## Ba4In2Te2Se5 in P4/mbm, K_Ba, 4e Wyckoff site, (x, y, z) = (0, 0, 0.29)
r2SCAN+rVV10 with HSE06 band edges results
remark: further charges may be stable
unpaired electrons (charge 0): 1
unpaired electrons (charge -1): 0.00

## SrSnV2O8 in C2/c, Vac_Sn, Δμ at the growth limit of lowest defect ΔH_f
r2SCAN with HSE06 band edges results
remark: further charges may be stable
formation energy with Fermi level in mid gap: 5.97 eV

## Ca3InO in Pm-3m, 4 GPa
HSE results
density of states within about 0.2 eV of the Fermi level: 0.537 states/eV per atom

## CeRuSi2 in P21/m
r²SCAN results
largest spin moment within a sphere: 0.81 μB